compound & symmetry & functional & result \\
\hline
Sr2ZrWO6 & P-1 & r²SCAN+U & magnetic moment 0.00 μB/formula unit \\
Zr3Al4C6 & R-3m & r²SCAN & total spin moment 0.00 μB/formula unit \\
Ca4BiBr5 & C2/m & HSE & magnetic moment 0.00 μB per formula unit \\
Zn2TeSe & I-42d & r²SCAN+rVV10 & total magnetic moment 0.00 μB/formula unit \\